Computed values

With r2SCAN, we obtain for Cu3AsO4 in P-43m a unscreened plasma energy of free electrons of 1.51 eV, a lowest plasmon of 14.78 eV, a sunlight absorbed by an opaque piece of 80 %, a daylight through a 10 nm film of 71 % and a mean interband ε2 from 800 to 2500 nm of 4.7.
With r2SCAN, we obtain for intermetallic ScFeZn4 in F-43m a unscreened plasma energy of free electrons of 2.25 eV, a lowest plasmon of 13.42 eV, a plasmonic quality −ε1/ε2 at 633 nm of 0.12, a sunlight absorbed by an opaque piece of 41 %, a daylight through a 10 nm film of 21 % and a mean interband ε2 from 800 to 2500 nm of 42.
With r2SCAN, we obtain for intermetallic Pd2Ag4Au5 in C2/m a unscreened plasma energy of free electrons of 6.48 eV, a least unscreened plasma energy over polarisations of 5.34 eV, a plasmonic quality −ε1/ε2 at 633 nm of 0.90, a sunlight absorbed by an opaque piece of 29 %, a daylight through a 10 nm film of 36 % and a width of hyperbolic range of 0.00 eV.
Calculations on CoNi2Zn in Cmmm with r2SCAN yield a unscreened plasma energy of free electrons of 5.88 eV, a least unscreened plasma energy over polarisations of 5.14 eV, a lowest plasmon of 11.35 eV, a plasmonic quality −ε1/ε2 at 633 nm of 0.47, a sunlight absorbed by an opaque piece of 32 % and a daylight through a 10 nm film of 22 %.